Calculated properties

- Mg2VO3(PO4) [Cm], at 300 K: r2SCAN percentage ratio of third-order to harmonic forces under classical thermal sampling 13, % of heat-carrying phonon scattering from 4ph processes 15, percentage of κ_lat carried by phonon coherences 19
- La5P4F [I4]: r2SCAN+rVV10 interband ε_2 at 0.5 eV 25, interband ε_2 at 0.75 eV 7.4, interband ε_2 at 1 eV 3.6, interband ε_2 at 1.25 eV 1.7, interband ε_2 at 1.5 eV 1.2, interband ε_2 at 2 eV 3.5
- RbMnAlTe3 [Cmcm]: r2SCAN+rVV10 absolute value of the nuclear quadrupole coupling constant of manganese 29.7 MHz, highest nuclear quadrupole resonance frequency of manganese 8.90 MHz, EFG V_zz (Al) -1.65 ×10²¹ V/m², EFG asymmetry parameter η at the Al site 0.75, absolute value of the nuclear quadrupole coupling constant of aluminum 5.87 MHz, highest nuclear quadrupole resonance frequency of aluminum 1.62 MHz
- CdHfO3 [R-3], +2.4% (10-10) biaxial strain, out-of-plane dimension fixed: HSE06 softest optical mode frequency at q = 0 (negative if unstable) 87.21 cm⁻¹
- CaYAuTe3 [P21/m]: r2SCAN + spin-orbit coupling r2SCAN+SOC band gap 0.36 eV
- Cs4MnFe3O8 [P1]: HSE06 (remark: the magnetic order is undecided) total magnetic moment per atom 0.06 μB per atom
- bytízite (Cu3SbSe3), antisite Se on the Sb sublattice, in the growth limit that most favours this defect: r2SCAN with HSE06 band edges formation energy at the VBM for charge state +1 1.30 eV, formation energy at the VBM for charge state -1 2.00 eV
- Ti6GeSi2 [P-62m], (10-10)-oriented surface, slab thickness = 17.8 Å: HSE06 density of states within about 0.2 eV of the Fermi energy 0.476 states/eV per atom